1. Nb3VGa2C2 (P3m1): TPSS unit cell volume 111.2 Å³, number of formula units Z 1, volume per atom 13.90 Å³
2. tetragonal Rb2BaZnF6 (P4/mmm): LDA unit cell volume (10 atoms) 189.5 Å³, volume per atom 18.95 Å³
3. Ga2HfZrP4F2 (Imm2): r2SCAN+D3(BJ) unit cell volume (20 atoms) 376.8 Å³
4. SnGeS3 (P21/c): r2SCAN+rVV10 unit cell volume 487.3 Å³, number of atoms in the cell 20